| compound | space group | case | functional | remark | result |
|---|---|---|---|---|---|
| CuMnTeO6 | P42nm | - | r²SCAN | - | volume 10.3 Å³ per atom |
| trigonal CaAl2C2 | P-3m1 | - | r²SCAN shifted to the HSE06 gap | - | refractive index at long wavelengths 2.72; electronic permittivity 7.39; refractive index at 589 nm 2.96; birefringence at long wavelengths 0.159; birefringence at 589 nm 0.212; onset of direct absorption at 1 per μm 2.77 eV |
| monoclinic Ba2Ru2P2N | C2/m | - | r²SCAN | - | interband ε2 (3 eV) 9.3; interband ε2 (5 eV) 6.4 |
| tetragonal CoRh4Zn2Sn | P4/mmm | - | r²SCAN | - | absorption of a small sphere in water (400 to 700 nm) 14 μm²/μm³; absorption of a small sphere in water (700 to 1350 nm) 4.6 μm²/μm³ |
| orthorhombic LaPd | Pnma | - | r²SCAN | - | density of states within about 0.2 eV of the Fermi level 0.678 states/eV per atom |
| Sr2Zr7O16 | R-3 | N on O's site, site 6c at 0 0 0.43 | r²SCAN with HSE06 band edges | further charges may be stable | transition level above valence band (+3/+2) 1.48 eV; transition level below conduction band (+3/+2) 4.19 eV; transition level above valence band (+2/+1) 1.68 eV; transition level below conduction band (+2/+1) 3.99 eV; transition level above valence band (+1/-1) 2.06 eV; transition level below conduction band (+1/-1) 3.61 eV |
| orthorhombic CaMo2O5 | Pmmn | - | PBEsol | - | density of states within about 0.4 eV of the Fermi level 0.432 states/eV per atom |
| orthorhombic Y2RhZn | Amm2 | - | r²SCAN | - | unscreened plasma energy of free electrons 3.34 eV; least unscreened plasma energy over polarisations 2.82 eV; lowest plasmon 13.02 eV; plasmonic quality −ε1/ε2 at 633 nm 0.26; sunlight absorbed by an opaque piece 38 %; daylight through a 10 nm film 30 % |
| tetragonal YbClF | P4/nmm | at 600 K | r²SCAN | - | lattice thermal conductivity 1.4 W/(m K); isotopically pure lattice thermal conductivity 1.4 W/(m K); lattice thermal conductivity in 100 nm grains 1.2 W/(m K); lattice thermal diffusivity 0.58 mm²/s; isochoric heat capacity 2.37 MJ/(m³ K); heat capacity weighted anharmonic linewidth percent of frequency 7.7 |
| Be2SnGeP4 | I-4 | Ge vacancy | r²SCAN with HSE06 band edges | further charges may be stable | unpaired electrons (charge +1) 1; unpaired electrons (charge 0) 0.00 |
| hexagonal NaBeN | P63/mmc | - | PBEsol | - | lowest optical phonon at the zone centre (negative if imaginary) 152.6 cm⁻¹ |
| monoclinic CrPTe3 | C2/m | - | r²SCAN | doubtful: it includes the strain energy of another functional's geometry | energy of formation -0.15 eV per atom |